1. TaNi6Cd (P4/mmm): LDA conventional cell volume (Z = 1) 93.43 Å³, volume per atom 11.68 Å³
2. In2AlAs2Sb (Cm): r²SCAN+D3(BJ) conventional cell volume 336.8 Å³, number of formula units Z 2
3. La2Pd4Sn3Ge (P-4m2): r2SCAN conventional cell volume 220.4 Å³, number of atoms in the cell 10
4. CuSiO3 (#31): PBE+D3(BJ) conventional cell volume 121.9 Å³, number of formula units Z 2
5. MnCoNi6 (#25): PBEsol conventional cell volume 84.83 Å³, number of atoms in the cell 8
6. La2NiCu (#38): r2SCAN conventional cell volume 192.7 Å³, number of atoms in the cell 8
7. YCoGe (#129): r2SCAN conventional cell volume 111.5 Å³, number of formula units Z 2
8. BaSnZr2O6 (#25): MACE-MPA-0 (machine-learned potential) conventional cell volume (Z = 1) 153.7 Å³
9. Cu2MgSiTe4 (#121): r²SCAN+rVV10 conventional cell volume 438.4 Å³, number of formula units Z 2
10. YNb3Al8 (#160): SOGGA conventional cell volume (hexagonal axes) 594.1 Å³, number of atoms in the cell 36, volume per atom 16.50 Å³
11. alpha-SnO (#129): r²SCAN+D3(BJ) conventional cell volume 68.86 Å³, number of atoms in the cell 4, volume per atom 17.21 Å³
12. full-Heusler HfNi2Sn (#225): PBEsol conventional cell volume (Z = 4) 237.5 Å³
13. LaAu2ZnGa2 (#164): SevenNet-0 (machine-learned potential) conventional cell volume (Z = 1) 121.7 Å³
14. MgAuAgIn (F-43m): AM05 conventional cell volume 291.9 Å³, number of formula units Z 4
15. PdV2S6 (#12): r²SCAN+rVV10 conventional cell volume (18 atoms) 316.1 Å³, volume per atom 17.56 Å³
16. KEuAu2Al2 (#8): MACE-MPA-0 (machine-learned potential) conventional cell volume 294.9 Å³, number of formula units Z 2
17. Mg3Bi2Te (#12): r²SCAN+rVV10 conventional cell volume 645.4 Å³, number of formula units Z 4
18. In3Al2P3As2 (#160): PBE0 conventional cell volume (hexagonal axes, 30 atoms) 735.3 Å³
19. Rh2Ni (P-3m1): MACE-MPA-0 (machine-learned potential) conventional cell volume (6 atoms) 79.60 Å³
20. Ti9Al3CN2 (#164): HSE06 conventional cell volume (Z = 1) 208.1 Å³
21. RuAl5 (#164): r²SCAN+SOC conventional cell volume (Z = 1) 92.24 Å³
22. AgGaS2 (#156): MACE-MPA-0 (machine-learned potential) conventional cell volume (4 atoms) 78.17 Å³
23. BN (#187): LDA conventional cell volume 34.00 Å³, number of formula units Z 2, volume per atom 8.499 Å³
24. NiAl4 (#139): PBEsol conventional cell volume (Z = 2) 144.5 Å³
25. PdGeTe4 (#10): rVV10 (remark: doubtful: it relaxed to a cell whose proportions differ from the given one's by over 8%) conventional cell volume 169.9 Å³, number of formula units Z 1
26. cubic perovskite BaSnO3: PET-OMat-S (machine-learned potential) conventional cell volume (5 atoms) 73.51 Å³, volume per atom 14.70 Å³
27. BaPdAu2 (#166): PBEsol conventional cell volume (hexagonal axes, Z = 3) 297.6 Å³, volume per atom 24.80 Å³
28. Ti4SbPN2 (P-6m2): r2SCAN conventional cell volume 106.4 Å³, number of atoms in the cell 8
29. CaHf15Si16 (#8): PBEsol conventional cell volume 1082 Å³, number of atoms in the cell 64
30. Bi2Sb2S3 (#166): r²SCAN+D3(BJ) conventional cell volume (hexagonal axes) 580.0 Å³, number of atoms in the cell 21
31. V6RuGe (Pm-3): MACE-MPA-0 (machine-learned potential) conventional cell volume 105.8 Å³, number of formula units Z 1
32. NaMgSb (#129): SevenNet-l3i5 (machine-learned potential) conventional cell volume 166.9 Å³, number of atoms in the cell 6, volume per atom 27.82 Å³